compound	space group	system	method	remark	result
CsRbNiCl5	Imm2	-	DFT-PBEsol	-	largest single-site spin moment (m_max) 0.644 Bohr magnetons
orthorhombic beryllium silicon nitride	-	-	DFT-r2SCAN	-	electron Fröhlich parameter αe 0.840; electron polaron binding energy 109 meV; conduction-band polaron mass 0.57 m_0; hole Fröhlich coupling constant 1.70; stabilisation energy of the hole polaron 223 meV; polaronic hole mass 2.9 m_0
HfCu2Te2Se	C2/m, monoclinic	Cu_Hf	r2SCAN with HSE06 band edges	further charges may be stable	number of unpaired electrons (q = -1) 2; number of unpaired electrons (q = -2) 1; number of unpaired electrons (q = -3) 0.00
MgCdS2	P-4m2	-	G0W0@r2SCAN (with r2SCAN's spin-orbit coupling added)	-	computed G0W0+SOC direct band gap 3.77 eV; lowest direct bandgap relative to the fundamental bandgap (one-shot GW with spin-orbit interaction) 0.00 eV
calcium selenite (CaSeO3)	P2_1/m, monoclinic	-	DFT-r2SCAN	-	average Bader charge of Ca 1.68 e; average Bader charge of Se 2.01 e; average Bader charge of O -1.23 e
Al2Au2Sm	P4/nmm, tetragonal	(112) facet, terminated by AuAl over Sm2Au2Al2	DFT-r2SCAN	-	out-of-plane displacement of outer aluminum atoms (positive away from the slab centre) -0.03 angstrom; out-of-plane displacement of outer gold atoms (positive away from the slab centre) -0.34 angstrom
ordered Ga0.5Al0.5P0.5Sb0.5	I2_12_12_1, orthorhombic	-	MACE-MPA-0 (machine-learned potential)	-	Debye temperature (elastic) 320.4 K
matlockite-type strontium fluoride chloride	P4/nmm, tetragonal	(001) facet	band alignment in G0W0 (on r2SCAN's bands)	-	surface ionisation potential of the most stable crystal face from one-shot GW 10.12 eV; G0W0 electron affinity of the most stable surface 0.87 eV
In4PdRh2	I4/mmm, tetragonal	-	DFT-r2SCAN	-	Rh 4d electron count per atom (filled states) 8.5; occupied Rh 4d band centre relative to EF -2.52 eV; Pd 4d electron count per atom (filled states) 9.4; occupied Pd 4d band centre relative to EF -3.62 eV; In 5s electron count per atom (filled states) 1.0; occupied In 5s band centre relative to EF -6.66 eV
PbFe3Ge2	P-6m2, hexagonal	-	DFT-PBEsol	-	C13 71.03 GPa; C33 221.0 GPa; C44 33.81 GPa; largest single-site spin moment (m_max) 1.600 Bohr magnetons; Poisson's ratio νH in the Hill approximation 0.332; vL (polycrystal) 4.698 km/s
Ge2SeS2	Cc, monoclinic	-	DFT-PBEsol	-	heat of formation -0.2 eV atom⁻¹
half-Heusler CoTiAs	F-43m, cubic	-	DFT-HSE06	-	computed minimum direct energy gap 2.70 eV
YCu2Al5	Immm	-	DFT-r2SCAN	-	magnetic moment 0.0 μB per atom
NbSnSe2	P-6m2, hexagonal	-	DFT-r2SCAN	-	(ρλ)_max (worst transport axis) 71.2 ×10⁻¹⁶ Ω m²
ZnSb2H4F16	P-1	-	r2SCAN+rVV10	-	heat of formation -2.2 eV atom⁻¹
Td-MoTe2/monolayer phosphorene contact	-	-	r2SCAN+rVV10 with HSE06 band edges	this method failed a lab check: a barrier's change between two contacts, against spectra	barrier height ΦBn 0.922 eV; barrier height ΦBp 0.595 eV